DFT results

| Formula | Space group | Case | Theory | Result |
|---|---|---|---|---|
| GeHfPd | #157 | antimony dopant on a germanium site (Sb$_\text{Ge}$) (next to 6 Hf and 3 Pd), substituted fraction x = 1/9 | WC | DOS within ~0.4 eV of E$_{F}$ 0.358 states/eV per atom |
| NbRh | #123 | - | PBEsol+DMFT | largest local d moment surviving at long times in the paramagnet 0.126 Bohr magnetons; largest unscreened (instantaneous) d-shell local moment 1.728 Bohr magnetons; quasiparticle mass enhancement 1.125 |
| La4PtTe3 | Cmmm | - | r2SCAN+rVV10 | imaginary part of the dielectric constant due to interband transitions at 0.5 eV 35; imaginary part of the dielectric constant due to interband transitions at 0.75 eV 21; imaginary part of the dielectric constant due to interband transitions at 1 eV 10; imaginary part of the dielectric constant due to interband transitions at 1.25 eV 7.7; imaginary part of the dielectric constant due to interband transitions at 1.5 eV 7.9; imaginary part of the dielectric constant due to interband transitions at 2 eV 3.8 |
| SbTe$_{2}$ | #14 | - | HSE06 | calculated direct band gap 0.66 eV |